Simulation summary

- BAs (space group P63/mmc): GFN1-xTB (tight binding) unit cell volume 68.41 Å³, number of atoms in the cell 4
- Co3MoN4 (space group Pmn21, #31): DFT-r2SCAN unit cell volume (Z = 2) 180.8 Å³, volume per atom 11.30 Å³